DFT results

LDA run on Ag2AuIn (space group P3m1) finished: volume of the conventional unit cell (Z = 1) = 70.90 Å³
GGA-PBEsol run on MgSiSb2 (space group I-42d) finished: cell volume (Z = 4) = 480.0 Å³